Computed values

[r2SCAN meta-GGA] MgIn9Ga2 [P4/mmm]: bare plasma frequency ω_pl = 7.79 eV, √⟨v_F²⟩ = 11.9 ×10⁵ m/s, λ × ρ_0 = 10.3 ×10⁻¹⁶ Ω m², minimum plasma frequency = 6.97 eV, ω_p,max = 8.17 eV, best-axis ρλ = 9.41 ×10⁻¹⁶ Ω m²
[r²SCAN+rVV10] AgRhBaSb2 [No. 129]: bare plasma frequency ω_pl = 4.27 eV, √⟨v_F²⟩ = 6.58 ×10⁵ m/s, λ × ρ_0 = 18.6 ×10⁻¹⁶ Ω m², minimum plasma frequency = 2.78 eV, ω_p,max = 4.85 eV, best-axis ρλ = 14.8 ×10⁻¹⁶ Ω m²
[r2SCAN meta-GGA] Ga3Mn [No. 62]: bare plasma frequency ω_pl = 2.68 eV, √⟨v_F²⟩ = 3.60 ×10⁵ m/s, λ × ρ_0 = 27.1 ×10⁻¹⁶ Ω m², minimum plasma frequency = 2.18 eV, ω_p,max = 3.14 eV, best-axis ρλ = 21.8 ×10⁻¹⁶ Ω m²
[r2SCAN meta-GGA] Al3InZr12 [No. 123]: bare plasma frequency ω_pl = 3.36 eV, √⟨v_F²⟩ = 3.67 ×10⁵ m/s, λ × ρ_0 = 16.5 ×10⁻¹⁶ Ω m², minimum plasma frequency = 3.24 eV, ω_p,max = 3.42 eV, best-axis ρλ = 15.8 ×10⁻¹⁶ Ω m²
[r2SCAN meta-GGA] Au6TiMg [No. 12]: bare plasma frequency ω_pl = 3.03 eV, √⟨v_F²⟩ = 3.81 ×10⁵ m/s, λ × ρ_0 = 22.9 ×10⁻¹⁶ Ω m², minimum plasma frequency = 2.49 eV, ω_p,max = 3.28 eV, best-axis ρλ = 19.4 ×10⁻¹⁶ Ω m²
[r2SCAN meta-GGA] InPd2Ca [No. 194]: bare plasma frequency ω_pl = 5.82 eV, √⟨v_F²⟩ = 7.97 ×10⁵ m/s, λ × ρ_0 = 12.2 ×10⁻¹⁶ Ω m², minimum plasma frequency = 4.47 eV, ω_p,max = 6.39 eV, best-axis ρλ = 10.3 ×10⁻¹⁶ Ω m²
[r2SCAN meta-GGA] CuZr2As4 [No. 115]: bare plasma frequency ω_pl = 4.78 eV, √⟨v_F²⟩ = 9.08 ×10⁵ m/s, λ × ρ_0 = 21.0 ×10⁻¹⁶ Ω m², minimum plasma frequency = 1.72 eV, ω_p,max = 5.72 eV, best-axis ρλ = 14.9 ×10⁻¹⁶ Ω m²
[r2SCAN meta-GGA] Ti3AuC [Pm-3m]: bare plasma frequency ω_pl = 2.84 eV, √⟨v_F²⟩ = 3.47 ×10⁵ m/s, λ × ρ_0 = 21.7 ×10⁻¹⁶ Ω m²
[r²SCAN+U] CoAg6F12 [No. 2]: bare plasma frequency ω_pl = 0.54 eV, √⟨v_F²⟩ = 0.66 ×10⁵ m/s, λ × ρ_0 = 118 ×10⁻¹⁶ Ω m², minimum plasma frequency = 0.44 eV, ω_p,max = 0.61 eV, best-axis ρλ = 96.8 ×10⁻¹⁶ Ω m²
[r2SCAN meta-GGA] TiCr3Cu2S8 [No. 166]: bare plasma frequency ω_pl = 1.66 eV, √⟨v_F²⟩ = 2.19 ×10⁵ m/s, λ × ρ_0 = 42.2 ×10⁻¹⁶ Ω m², minimum plasma frequency = 1.56 eV, ω_p,max = 1.71 eV, best-axis ρλ = 38.5 ×10⁻¹⁶ Ω m²
[r2SCAN meta-GGA] Zn2Au2Mg3 [No. 65]: bare plasma frequency ω_pl = 7.22 eV, √⟨v_F²⟩ = 11.1 ×10⁵ m/s, λ × ρ_0 = 11.1 ×10⁻¹⁶ Ω m², minimum plasma frequency = 5.98 eV, ω_p,max = 8.09 eV, best-axis ρλ = 9.29 ×10⁻¹⁶ Ω m²
[r2SCAN meta-GGA] Sc3Y4 [No. 148]: bare plasma frequency ω_pl = 1.48 eV, √⟨v_F²⟩ = 1.43 ×10⁵ m/s, λ × ρ_0 = 34.9 ×10⁻¹⁶ Ω m², minimum plasma frequency = 1.38 eV, ω_p,max = 1.65 eV, best-axis ρλ = 30.2 ×10⁻¹⁶ Ω m²
[r²SCAN+rVV10] Bi2MnLa6 [No. 189]: bare plasma frequency ω_pl = 1.65 eV, √⟨v_F²⟩ = 2.34 ×10⁵ m/s, λ × ρ_0 = 46.9 ×10⁻¹⁶ Ω m², minimum plasma frequency = 1.44 eV, ω_p,max = 2.02 eV, best-axis ρλ = 31.4 ×10⁻¹⁶ Ω m²
[r2SCAN meta-GGA] CaCuAu [P-6m2]: bare plasma frequency ω_pl = 5.90 eV, √⟨v_F²⟩ = 9.01 ×10⁵ m/s, λ × ρ_0 = 13.1 ×10⁻¹⁶ Ω m², minimum plasma frequency = 4.75 eV, ω_p,max = 6.39 eV, best-axis ρλ = 11.2 ×10⁻¹⁶ Ω m²
[r2SCAN meta-GGA] BiP2O7 [No. 4]: bare plasma frequency ω_pl = 1.48 eV, √⟨v_F²⟩ = 2.12 ×10⁵ m/s, λ × ρ_0 = 52.4 ×10⁻¹⁶ Ω m², minimum plasma frequency = 0.40 eV, ω_p,max = 2.13 eV, best-axis ρλ = 27.0 ×10⁻¹⁶ Ω m²
[r2SCAN meta-GGA] Y3ZnN [Cmcm]: bare plasma frequency ω_pl = 2.37 eV, √⟨v_F²⟩ = 3.20 ×10⁵ m/s, λ × ρ_0 = 31.4 ×10⁻¹⁶ Ω m², minimum plasma frequency = 1.41 eV, ω_p,max = 3.46 eV, best-axis ρλ = 16.7 ×10⁻¹⁶ Ω m²